Simulation summary

CuMnZr6 (Cmmm) / r2SCAN / volume of the unit cell 318.4 Å³ / number of atoms in the cell 16
IrO2Pd (R-3m) / vdW-DF3-opt1 / volume of the unit cell (hexagonal axes, 12 atoms) 149.8 Å³ / volume per atom 12.48 Å³
cubic antiperovskite IK3O / PET-OMat-S (machine-learned potential) / volume of the unit cell (Z = 1) 155.6 Å³ / volume per atom 31.11 Å³
Cu2ZnOsO6 (C2/c) / r2SCAN+U / volume of the unit cell (40 atoms) 450.4 Å³
IrPt (P4/nmm) / PBEsol / volume of the unit cell (4 atoms) 58.24 Å³
zinc-blende GaN (F-43m) / PET-MAD-S 1.6 (machine-learned potential) / volume of the unit cell (Z = 4) 90.96 Å³
CuN8Na7O8Si8 (P1) / r2SCAN+rVV10 / volume of the unit cell (Z = 1) 363.5 Å³
AsBa4H2Sb (Imma) / PET-MAD-S 1.6 (machine-learned potential) / volume of the unit cell 977.1 Å³ / number of formula units Z 4
FeB-type HfSi (Pnma) / PET-MAD-S 1.6 (machine-learned potential) / volume of the unit cell (Z = 4) 135.5 Å³
FeMoPPb (Pm) / PET-OMat-S (machine-learned potential) / volume of the unit cell (Z = 2) 134.1 Å³
YPO4 (P-4m2) / r2SCAN / volume of the unit cell (18 atoms) 286.4 Å³
AlN2PTi4 (P-6m2) / r2SCAN / volume of the unit cell 101.2 Å³ / number of atoms in the cell 8 / volume per atom 12.65 Å³
Ca3Ti5O12 (Ia-3d) / r2SCAN / volume of the unit cell (Z = 8) 1978 Å³
C6Hf2Ta7 (P1) / r2SCAN / volume of the unit cell (15 atoms) 196.3 Å³
Mg2GeO4 (I-42m) / OFR2 / volume of the unit cell 185.0 Å³ / number of atoms in the cell 14 / volume per atom 13.22 Å³
CoSn4 (I41/acd) / r2SCAN / volume of the unit cell (40 atoms) 900.2 Å³
RaBaCaIrO6 (F-43m) / r2SCAN / volume of the unit cell (Z = 4) 596.8 Å³
N2O8Zn3 (P21/c) / MACE-MPA-0 (machine-learned potential) / volume of the unit cell (Z = 2) 271.8 Å³
Li2NbO6Ta (R3) / SevenNet-l3i5 (machine-learned potential) / volume of the unit cell (hexagonal axes, 30 atoms) 349.5 Å³
Te (C2/m) / PBEsol (remark: doubtful) / volume of the unit cell (2 atoms) 62.38 Å³
AsCl2F (Pnma) / HSE06+D3 / volume of the unit cell (16 atoms) 392.8 Å³
Cs2PtI6 (Fm-3m) / SevenNet-0 (machine-learned potential) / volume of the unit cell (36 atoms) 1612 Å³
MgPd5 (R32) / r2SCAN / volume of the unit cell (hexagonal axes, Z = 3) 272.2 Å³
HLaS (P-6m2) / SCAN+rVV10 / volume of the unit cell 54.53 Å³ / number of formula units Z 1 / volume per atom 18.18 Å³